DFT results

According to r2SCANh, rhombohedral Lu2Te3 in R-3m has a net magnetic moment of 0.00 μB per formula unit. At the r2SCAN+rVV10 level, trigonal AlGeTe3 in P-31m shows a net magnetic moment of 0.00 μB per formula unit. At the HSE06+D3 level, 2H-GaS shows a net magnetic moment of 0.00 μB per formula unit. According to r²SCAN, orthorhombic TiMo4Ga2 in Pmm2 has a net magnetic moment of 0.00 μB per formula unit. At the r²SCAN level, orthorhombic Ti6NbAl5 in Cmmm shows a net magnetic moment of 0.62 μB per formula unit. At the r2SCAN+rVV10 level, CsIn4As3Se2 in P-4m2 shows a net magnetic moment of 0.00 μB per formula unit. At the MS2 level, tetragonal FeIr2Cd3 in P4/mmm (remark: not the ground state) shows a net magnetic moment of 3.11 μB per formula unit. According to r²SCAN, orthorhombic Hf2CuSi4 in Cmcm has a net magnetic moment of 0.00 μB per formula unit. According to PBE, LiAgTe in P63mc has a net magnetic moment of 0.00 μB per formula unit. At the PBE+D3 level, monoclinic NaVSi2O6 in C2/c (remark: in its own antiferromagnetic order) shows a net magnetic moment of 0.00 μB per formula unit. According to r²SCAN, hexagonal CeSi2 in P6/mmm has a net magnetic moment of 0.00 μB per formula unit. According to r2SCAN+rVV10, monoclinic Li2CoTa3S7 in Pm has a net magnetic moment of 0.00 μB per formula unit. At the r2SCAN+rVV10 level, hexagonal Y5Si3 in P63/mcm shows a net magnetic moment of 0.00 μB per formula unit. At the r²SCAN level, Cu3SeI2 in Imm2 shows a net magnetic moment of 0.00 μB per formula unit. At the rVV10 level, rhombohedral Cu2RhF6 in R-3 (remark: another spin order may be lower) shows a net magnetic moment of 1.00 μB per formula unit. According to r²SCAN, monoclinic CaFe2ScN3 in Cm has a net magnetic moment of 0.00 μB per formula unit. According to r²SCAN, epsilon1-Cu3Ge has a net magnetic moment of 0.00 μB per formula unit. According to r2SCAN+rVV10, Co2RhSb3 in P63/mcm has a net magnetic moment of 0.00 μB per formula unit. According to r²SCAN, Ba2Ca(PO4)2 in C2/m has a net magnetic moment of 0.00 μB per formula unit. According to r²SCAN, hexagonal Mg3NiAl3Si2 in P-62m has a net magnetic moment of 0.00 μB per formula unit. According to SCAN, orthorhombic Co2Ni2HfZrSi4 in C222 (remark: another spin order may be lower) has a net magnetic moment of 2.4 μB per formula unit. According to r²SCAN, Sr2HfZn in Pmma has a net magnetic moment of 0.00 μB per formula unit. According to r²SCAN, rhombohedral V3N2 in R-3m has a net magnetic moment of 0.00 μB per formula unit. At the r2SCAN+U level, trigonal Rb3Ce(BO3)2 in P-3m1 shows a net magnetic moment of 1.00 μB per formula unit.